Computed values

When Ag<sub>2</sub>MgF<sub>8</sub> (space group P2<sub>1</sub>/c) is calculated with r²SCAN, the conduction-band effective mass at 29° from [101] is 0.88 m₀ and the conduction-band effective mass at 10° from [10−1] is 2.5 m₀.
We ran r²SCAN on lead dioxide (space group I4<sub>1</sub>/amd) and found that its electron eff. mass (ab plane) is 0.26 m₀ and its electron effective mass along the c axis is 0.16 m₀.
We ran r2SCAN+rVV10 on Bi<sub>5</sub>O<sub>7</sub>F (space group C2/m) and found that its effective electron mass in the b direction is 0.62 m₀, its conduction-band effective mass at 16° from [10−1] is 0.98 m₀ and its conduction-band effective mass at 6° from [101] is 5.4 m₀.
We ran r²SCAN on RaZn2Si2O7 (space group Cmcm) and found that its electron effective mass along the c axis is 0.39 m₀, its effective electron mass in the b direction is 0.39 m₀ and its electron effective mass along [100] is 0.42 m₀.
When calcium metatantalate (space group P-31m) is calculated with r²SCAN, the electron eff. mass (ab plane) is 1.8 m₀ and the electron effective mass along the c axis is 3.1 m₀.
When monoclinic zinc diphosphide is calculated with r²SCAN, the electron effective mass in a direction tilted 2 degrees from the c axis is 0.17 m₀, the effective mass of conduction electrons along a direction inclined 2° to the reciprocal lattice vector a* is 1.0 m₀ and the effective electron mass in the b direction is 1.2 m₀.